Calculated properties

Task: estimate the OFR2 result for tetragonal FePtNi2 (I-4m2, No. 119).
Answer: density of electronic states g(E) within roughly 0.4 eV on either side of the Fermi level 0.917 states/eV per atom, spin polarisation in the vicinity of the Fermi level -48.59 % and largest single-site spin moment (m_max) 3.021 μB

Experiment gives unstrained MnPd (CuAuI type, P4/mmm) an ordered moment of 4.4 μB (for Mn, 298 K, neutron diffraction).
Task: estimate the DFT-LDA result for MnPd (P4/mmm) (+0.75% uniaxial strain along [001]).
Answer: density of electronic states g(E) within roughly 0.4 eV on either side of the Fermi level 0.590 states/eV per atom and largest single-site spin moment (m_max) 3.675 μB